monoclinic Sc4Ta2Ge3C3 (#15) / r2SCAN / EFG tensor eigenvalue Vzz for Ta 7.59 ×10²¹ V/m² / (Vxx − Vyy)/Vzz at the Ta site 0.20 / magnitude of the Ta quadrupole coupling constant 582 MHz / highest ν_NQR(Ta) 124 MHz
tetragonal Y4ZnIn3 (#123) / r2SCAN / EFG tensor eigenvalue Vzz for Zn 3.01 ×10²¹ V/m² / (Vxx − Vyy)/Vzz at the Zn site 0.00 / magnitude of the Zn quadrupole coupling constant 8.88 MHz / highest ν_NQR(Zn) 2.66 MHz
MgPdZnGa2 (P21/m) / r2SCAN / EFG tensor eigenvalue Vzz for Mg 2.18 ×10²¹ V/m² / (Vxx − Vyy)/Vzz at the Mg site 0.32 / magnitude of the Mg quadrupole coupling constant 10.5 MHz / highest ν_NQR(Mg) 3.09 MHz / EFG tensor eigenvalue Vzz for Pd -2.27 ×10²¹ V/m² / (Vxx − Vyy)/Vzz at the Pd site 0.05
triclinic C18H15BrNO3P (#2) / r2SCAN+rVV10 / EFG tensor eigenvalue Vzz for Br 73.1 ×10²¹ V/m² / (Vxx − Vyy)/Vzz at the Br site 0.09 / magnitude of the Br quadrupole coupling constant 546 MHz / highest ν_NQR(Br) 273 MHz
trigonal BaLa2Te3 (#164) / r2SCAN+rVV10 / EFG tensor eigenvalue Vzz for Ba -2.32 ×10²¹ V/m² / (Vxx − Vyy)/Vzz at the Ba site 0.00 / magnitude of the Ba quadrupole coupling constant 13.2 MHz / highest ν_NQR(Ba) 6.62 MHz / EFG tensor eigenvalue Vzz for La 0.38 ×10²¹ V/m² / (Vxx − Vyy)/Vzz at the La site 0.00
orthorhombic BeInF3 (#62) / r2SCAN / EFG tensor eigenvalue Vzz for Be -0.39 ×10²¹ V/m² / (Vxx − Vyy)/Vzz at the Be site 0.64 / magnitude of the Be quadrupole coupling constant 0.503 MHz / highest ν_NQR(Be) 0.268 MHz / EFG tensor eigenvalue Vzz for In 2.88 ×10²¹ V/m² / (Vxx − Vyy)/Vzz at the In site 0.94
Ca2Ni2In (Immm) / r2SCAN / EFG tensor eigenvalue Vzz for Ca -1.94 ×10²¹ V/m² / (Vxx − Vyy)/Vzz at the Ca site 0.99 / magnitude of the Ca quadrupole coupling constant 1.91 MHz / highest ν_NQR(Ca) 0.367 MHz / EFG tensor eigenvalue Vzz for Ni -1.83 ×10²¹ V/m² / (Vxx − Vyy)/Vzz at the Ni site 0.70
hexagonal Pd5AuIn3 (#193) / r2SCAN / EFG tensor eigenvalue Vzz for In 9.80 ×10²¹ V/m² / (Vxx − Vyy)/Vzz at the In site 0.63 / magnitude of the In quadrupole coupling constant 183 MHz / highest ν_NQR(In) 29.5 MHz
C14H10CdN12S2 (P21/c) / r2SCAN+rVV10 / EFG tensor eigenvalue Vzz for Cd 4.94 ×10²¹ V/m² / (Vxx − Vyy)/Vzz at the Cd site 0.44 / EFG tensor eigenvalue Vzz for S 21.3 ×10²¹ V/m² / (Vxx − Vyy)/Vzz at the S site 0.21 / magnitude of the S quadrupole coupling constant 35.7 MHz / highest ν_NQR(S) 18.0 MHz
tetragonal ZrTiPdAg (#99) / r2SCAN / EFG tensor eigenvalue Vzz for Zr 2.26 ×10²¹ V/m² / (Vxx − Vyy)/Vzz at the Zr site 0.00 / magnitude of the Zr quadrupole coupling constant 9.62 MHz / highest ν_NQR(Zr) 2.88 MHz / EFG tensor eigenvalue Vzz for Ti 1.58 ×10²¹ V/m² / (Vxx − Vyy)/Vzz at the Ti site 0.00
orthorhombic SrPtAuAl5 (#44) / r2SCAN / EFG tensor eigenvalue Vzz for Sr 7.54 ×10²¹ V/m² / (Vxx − Vyy)/Vzz at the Sr site 0.15 / magnitude of the Sr quadrupole coupling constant 55.6 MHz / highest ν_NQR(Sr) 9.25 MHz
tetragonal strontium metatantalate (#123) / r2SCAN / EFG tensor eigenvalue Vzz for Sr -0.23 ×10²¹ V/m² / (Vxx − Vyy)/Vzz at the Sr site 0.00 / magnitude of the Sr quadrupole coupling constant 1.66 MHz / highest ν_NQR(Sr) 0.277 MHz / EFG tensor eigenvalue Vzz for Ta -1.36 ×10²¹ V/m² / (Vxx − Vyy)/Vzz at the Ta site 0.00
Nb3PdC (Cmcm) / r2SCAN / EFG tensor eigenvalue Vzz for Pd -8.83 ×10²¹ V/m² / (Vxx − Vyy)/Vzz at the Pd site 0.87 / magnitude of the Pd quadrupole coupling constant 141 MHz / highest ν_NQR(Pd) 38.0 MHz / EFG tensor eigenvalue Vzz for C 0.34 ×10²¹ V/m² / (Vxx − Vyy)/Vzz at the C site 0.21
rhombohedral BaCa3Br8 (#166) / r2SCAN+rVV10 / EFG tensor eigenvalue Vzz for Ba 7.45 ×10²¹ V/m² / (Vxx − Vyy)/Vzz at the Ba site 0.00 / magnitude of the Ba quadrupole coupling constant 42.5 MHz / highest ν_NQR(Ba) 21.3 MHz / EFG tensor eigenvalue Vzz for Ca 1.66 ×10²¹ V/m² / (Vxx − Vyy)/Vzz at the Ca site 0.38
Fr3YbF6 (R-3m) / r2SCAN / EFG tensor eigenvalue Vzz for F 1.00 ×10²¹ V/m² / (Vxx − Vyy)/Vzz at the F site 0.18
C8H18F6O6P2S2 (R-3m) / r2SCAN+rVV10 / EFG tensor eigenvalue Vzz for P 4.72 ×10²¹ V/m² / (Vxx − Vyy)/Vzz at the P site 0.00 / EFG tensor eigenvalue Vzz for O 11.8 ×10²¹ V/m² / (Vxx − Vyy)/Vzz at the O site 0.35 / magnitude of the O quadrupole coupling constant 7.28 MHz / highest ν_NQR(O) 2.13 MHz
orthorhombic NbNiSb (#62) / r2SCAN / EFG tensor eigenvalue Vzz for Nb -1.67 ×10²¹ V/m² / (Vxx − Vyy)/Vzz at the Nb site 0.35 / magnitude of the Nb quadrupole coupling constant 12.9 MHz / highest ν_NQR(Nb) 2.13 MHz / EFG tensor eigenvalue Vzz for Ni 1.45 ×10²¹ V/m² / (Vxx − Vyy)/Vzz at the Ni site 0.52
tetragonal MnFeAl4 (#123) / r2SCAN / EFG tensor eigenvalue Vzz for Mn 1.11 ×10²¹ V/m² / (Vxx − Vyy)/Vzz at the Mn site 0.21 / magnitude of the Mn quadrupole coupling constant 8.87 MHz / highest ν_NQR(Mn) 2.64 MHz / EFG tensor eigenvalue Vzz for Fe -2.43 ×10²¹ V/m² / (Vxx − Vyy)/Vzz at the Fe site 0.00
orthorhombic CdBeSe2 (#33) / r2SCAN / EFG tensor eigenvalue Vzz for Cd 2.02 ×10²¹ V/m² / (Vxx − Vyy)/Vzz at the Cd site 0.55 / EFG tensor eigenvalue Vzz for Be 0.031 ×10²¹ V/m² / (Vxx − Vyy)/Vzz at the Be site 0.10 / magnitude of the Be quadrupole coupling constant 0.040 MHz / highest ν_NQR(Be) 0.020 MHz
CsLaZn2Cl8 (R-3) / r2SCAN+rVV10 / EFG tensor eigenvalue Vzz for Cs 2.32 ×10²¹ V/m² / (Vxx − Vyy)/Vzz at the Cs site 0.00 / magnitude of the Cs quadrupole coupling constant 0.192 MHz / highest ν_NQR(Cs) 0.041 MHz / EFG tensor eigenvalue Vzz for La -1.17 ×10²¹ V/m² / (Vxx − Vyy)/Vzz at the La site 0.00
CaPd6In6 (Immm) / r2SCAN / EFG tensor eigenvalue Vzz for Ca -1.17 ×10²¹ V/m² / (Vxx − Vyy)/Vzz at the Ca site 0.14 / magnitude of the Ca quadrupole coupling constant 1.15 MHz / highest ν_NQR(Ca) 0.247 MHz
Ga2Sn3 (R-3c) / r2SCAN / EFG tensor eigenvalue Vzz for Ga 1.92 ×10²¹ V/m² / (Vxx − Vyy)/Vzz at the Ga site 0.00 / magnitude of the Ga quadrupole coupling constant 7.93 MHz / highest ν_NQR(Ga) 3.96 MHz / EFG tensor eigenvalue Vzz for Sn 6.63 ×10²¹ V/m² / (Vxx − Vyy)/Vzz at the Sn site 0.52
monoclinic LiSi2O2(AsO4) (#15) / r2SCAN / EFG tensor eigenvalue Vzz for As -22.3 ×10²¹ V/m² / (Vxx − Vyy)/Vzz at the As site 0.13 / magnitude of the As quadrupole coupling constant 168 MHz / highest ν_NQR(As) 84.2 MHz
MgSnP2O7 (P21/c) / r2SCAN / EFG tensor eigenvalue Vzz for Mg 1.55 ×10²¹ V/m² / (Vxx − Vyy)/Vzz at the Mg site 0.28 / magnitude of the Mg quadrupole coupling constant 7.46 MHz / highest ν_NQR(Mg) 2.21 MHz / EFG tensor eigenvalue Vzz for Sn -20.1 ×10²¹ V/m² / (Vxx − Vyy)/Vzz at the Sn site 0.27
orthorhombic silver gallium sulfide / r2SCAN / EFG tensor eigenvalue Vzz for Ag 2.85 ×10²¹ V/m² / (Vxx − Vyy)/Vzz at the Ag site 0.39 / EFG tensor eigenvalue Vzz for Ga -0.88 ×10²¹ V/m² / (Vxx − Vyy)/Vzz at the Ga site 0.83 / magnitude of the Ga quadrupole coupling constant 3.65 MHz / highest ν_NQR(Ga) 2.02 MHz
monoclinic C4H3FN2O2 (#14) / r2SCAN+rVV10 / EFG tensor eigenvalue Vzz for F 28.7 ×10²¹ V/m² / (Vxx − Vyy)/Vzz at the F site 0.09
hexagonal Y3Ir2PdIn3 (#189) / r2SCAN / EFG tensor eigenvalue Vzz for Y 4.60 ×10²¹ V/m² / (Vxx − Vyy)/Vzz at the Y site 0.93 / EFG tensor eigenvalue Vzz for Pd 3.22 ×10²¹ V/m² / (Vxx − Vyy)/Vzz at the Pd site 0.00 / magnitude of the Pd quadrupole coupling constant 51.3 MHz / highest ν_NQR(Pd) 15.4 MHz
orthorhombic CsRbPtTe2 (#44) / r2SCAN+rVV10 / EFG tensor eigenvalue Vzz for Cs 7.55 ×10²¹ V/m² / (Vxx − Vyy)/Vzz at the Cs site 0.56 / magnitude of the Cs quadrupole coupling constant 0.626 MHz / highest ν_NQR(Cs) 0.130 MHz / EFG tensor eigenvalue Vzz for Rb 3.48 ×10²¹ V/m² / (Vxx − Vyy)/Vzz at the Rb site 0.79
monoclinic Sc2Ru3Al2 (#12) / r2SCAN / EFG tensor eigenvalue Vzz for Sc 2.57 ×10²¹ V/m² / (Vxx − Vyy)/Vzz at the Sc site 0.53 / magnitude of the Sc quadrupole coupling constant 13.7 MHz / highest ν_NQR(Sc) 2.84 MHz / EFG tensor eigenvalue Vzz for Al -1.21 ×10²¹ V/m² / (Vxx − Vyy)/Vzz at the Al site 0.24
tetragonal Zr2Ta2Rh (#139) / r2SCAN / EFG tensor eigenvalue Vzz for Zr -1.43 ×10²¹ V/m² / (Vxx − Vyy)/Vzz at the Zr site 0.00 / magnitude of the Zr quadrupole coupling constant 6.10 MHz / highest ν_NQR(Zr) 1.83 MHz / EFG tensor eigenvalue Vzz for Ta 20.6 ×10²¹ V/m² / (Vxx − Vyy)/Vzz at the Ta site 0.00
orthorhombic Fe2Al4Si5O18 (#66) / r2SCAN+U / EFG tensor eigenvalue Vzz for Fe 16.8 ×10²¹ V/m² / (Vxx − Vyy)/Vzz at the Fe site 0.53
orthorhombic SmNiGa (#62) / r2SCAN / EFG tensor eigenvalue Vzz for Ni 4.48 ×10²¹ V/m² / (Vxx − Vyy)/Vzz at the Ni site 0.33 / magnitude of the Ni quadrupole coupling constant 17.6 MHz / highest ν_NQR(Ni) 8.94 MHz / EFG tensor eigenvalue Vzz for Ga 3.72 ×10²¹ V/m² / (Vxx − Vyy)/Vzz at the Ga site 0.11